At the optB86b-vdW level, B₂Al₄Sb₅As (space group #156) shows a unit cell volume (12 atoms) of 298.7 Å³.

According to DFT (PBEsol), Pb (space group Fm-3m) has a cell volume (4 atoms) of 120.1 Å³.

According to DFT (r2SCAN), AgPt(CN)₃ (space group #9) has a conventional cell volume of 711.7 Å³ and a number of atoms in the cell of 32.

According to hybrid DFT (HSE06), Y3RuSn3Ge2 (space group P-62m) has a cell volume of 199.9 Å³ and a number of atoms in the cell of 9.

According to r²SCAN+D4, (N₂)(S₈)₂(AsNS₂Cl₂)(S₂Cl₂) (space group #1) has a cell volume of 771.4 Å³ and a number of atoms in the cell of 28.

According to DFT (PBEsol), AgCd2GaSe4 (space group I-4) has a volume of the conventional unit cell of 418.9 Å³ and a number of formula units Z of 2.

According to r²SCAN+U, orthorhombic PrNiO₃ has a conventional cell volume (Z = 4) of 225.2 Å³.

At the DFT (r2SCAN) level, Sb₆O₁₃ (space group #8) shows a unit cell volume of 552.5 Å³ and a number of atoms in the cell of 38.

According to DFT (r2SCAN), Zr₂RhSi (space group #26) has a cell volume (8 atoms) of 146.6 Å³.

According to DFT (r2SCAN), Au2Cu3 (space group I4/mmm) has a conventional cell volume of 139.4 Å³ and a number of atoms in the cell of 10.

At the r²SCAN+U level, PbCuHgO₄ (space group #74) shows a volume of the unit cell (Z = 4) of 385.8 Å³.

According to rMS-RPBEl, HfMoZr₄N₆ (space group #6) has a conventional cell volume of 140.1 Å³, a number of formula units Z of 1 and a volume per atom of 11.68 Å³.